Within r2SCAN meta-GGA, BiKF6 (P-31c, #163) is found to have a volume of the unit cell (16 atoms) of 305.3 Å³ and a volume per atom of 19.08 Å³.
TaTiTbN4 (Pnma, #62) was studied in r2SCAN meta-GGA, where its volume of the unit cell equals 323.7 Å³ and its number of formula units Z equals 4.